First-principles data

PBEsol predicts that Ta₁₀SiGe in C2/m, monoclinic has a cell volume of 408.4 Å³ and a number of formula units Z of 2. r2SCAN+D3(BJ) predicts that WMo₂S₃Se₃ in Cm, monoclinic has a volume of the conventional unit cell of 346.9 Å³ and a number of atoms in the cell of 18. r2SCAN+rVV10 predicts that GeSnO₂ in P4mm, tetragonal has a volume of the unit cell of 61.32 Å³, a number of formula units Z of 1 and a volume per atom of 15.33 Å³. r2SCAN predicts that Co2NbSn in Fm-3m has a cell volume V of 233.8 Å³ and a number of atoms in the cell of 16. r2SCAN gives Al₄GeC₂ in C2/m, monoclinic a unit cell volume (14 atoms) of 229.7 Å³. r2SCAN+U gives Ni₂(PO₄)F in C2/c, monoclinic a unit cell volume of 690.6 Å³ and a number of formula units Z of 8. PBEsol gives Sr2Au3AlGe4 in P-4m2 a volume of the conventional unit cell (Z = 1) of 207.9 Å³. LDA gives Ca₃ZnAg₂ in P4/mmm, tetragonal a volume of the conventional unit cell of 136.3 Å³, a number of atoms in the cell of 6 and a volume per atom of 22.72 Å³. PET-OMat-S (machine-learned potential) gives TiHfGe in P4/nmm, tetragonal a volume of the unit cell of 110.8 Å³ and a number of atoms in the cell of 6. r2SCAN+rVV10 predicts that Rb₂CuNbTe₄ in Fddd, orthorhombic has a conventional cell volume (Z = 8) of 2302 Å³. r2SCAN predicts that HfAlC in P-1 has a unit cell volume (Z = 24) of 984.2 Å³. r2SCAN+rVV10 predicts that Zn₂GeSe₄ in I4̄2m, tetragonal has a unit cell volume (Z = 2) of 335.7 Å³ and a volume per atom of 23.98 Å³. PET-OMat-S (machine-learned potential) predicts that Zr₂Au in I4/mcm, tetragonal has a unit-cell volume of 255.1 Å³ and a number of atoms in the cell of 12. vdW-DF-C09 predicts that NaAlSiTe₄ in I4̄, tetragonal has a unit-cell volume (14 atoms) of 466.7 Å³. PBEsol gives HfTa₂CN₂ in I4mm, tetragonal a volume of the conventional unit cell of 132.0 Å³ and a number of formula units Z of 2. PET-OMat-S (machine-learned potential) predicts that ZrPdCuIn in F4̄3m, cubic has a cell volume V (16 atoms) of 279.0 Å³. rev-vdW-DF2 predicts that PbGeCSi in P3m1, trigonal has a unit cell volume of 245.2 Å³ and a number of atoms in the cell of 12. HSE06 gives Ca₅Bi₃O in I4/mcm, tetragonal a unit cell volume of 1032 Å³ and a number of formula units Z of 4. EAM (force field) predicts that PdAg₃ in P6̄m2, hexagonal has a unit cell volume of 65.96 Å³, a number of formula units Z of 1 and a volume per atom of 16.49 Å³. r2SCAN gives ZnIn₂Te₂Se₂ in C2, monoclinic a conventional cell volume (14 atoms) of 434.3 Å³ and a volume per atom of 31.02 Å³. r2SCAN+rVV10 predicts that Fe(OH)Cl₂·H₂O in P1, triclinic has a unit-cell volume of 100.1 Å³ and a number of formula units Z of 1. r2SCAN gives Ca₂MgSi₂O₇ in C2/c, monoclinic a cell volume (48 atoms) of 567.8 Å³. PBE0 gives orthorhombic perovskite CaZrO₃ a unit cell volume of 256.8 Å³, a number of formula units Z of 4 and a volume per atom of 12.84 Å³. r2SCAN predicts that Cu₃InSn₃Bi in Pmm2, orthorhombic has a unit cell volume of 182.7 Å³, a number of formula units Z of 1 and a volume per atom of 22.84 Å³. r2SCAN predicts that PtGe₂ in Pnnm, orthorhombic has a unit cell volume (Z = 2) of 106.4 Å³. PET-OMAD-S (machine-learned potential) gives AlB₂N₃ in P3m1, trigonal a volume of the conventional unit cell of 44.29 Å³ and a number of atoms in the cell of 6. PBE predicts that B2 CsCl has a unit cell volume of 73.98 Å³ and a number of formula units Z of 1. r2SCAN gives ScCuTe₂ in R3̄m, rhombohedral a unit cell volume (hexagonal axes) of 291.8 Å³, a number of formula units Z of 3 and a volume per atom of 24.31 Å³. PET-MAD-S 1.6 (machine-learned potential) predicts that Sc₅InN₆ in C2/m, monoclinic has a cell volume V of 276.5 Å³ and a number of formula units Z of 2. SevenNet-0 (machine-learned potential) predicts that Ca₂ScTaO₆ in R3̄, rhombohedral has a unit-cell volume (hexagonal axes) of 381.5 Å³, a number of atoms in the cell of 30 and a volume per atom of 12.72 Å³. r2SCAN predicts that CsInC2S6 in R-3 has a unit cell volume (hexagonal axes, 30 atoms) of 806.1 Å³. PBEsol predicts that B1 LaTe has a unit cell volume of 261.0 Å³ and a number of atoms in the cell of 8.